Simulation summary

Task: estimate the PBE result for Fe2V3CGe3 (P63/mcm).
Answer: ΔEf -0.31 eV/atom

Q: What does r²SCAN give for Pd₉Te₄ (P2₁/c, monoclinic)?
A: The plasma energy ħω_p is 1.56 eV, the rms Fermi velocity ⟨v_F²⟩^(1/2) is 2.16 ×10⁵ m/s, the resistivity–mean free path product (ρλ) is 48.0 ×10⁻¹⁶ Ω m², the plasma frequency along the direction where it is lowest is 1.39 eV, the maximum plasma energy ħω_p is 1.78 eV and the electrical resistivity times electron mean free path (ρ·λ) for transport along the best axis is 39.6 ×10⁻¹⁶ Ω m².